Simulation summary

* Be3SiAs2Se2 (P-4m2): r2SCAN unit cell volume (Z = 1) 144.7 Å³
* yttrium niobate (YNbO4) (P21): PBEsol unit cell volume (12 atoms) 141.0 Å³, volume per atom 11.75 Å³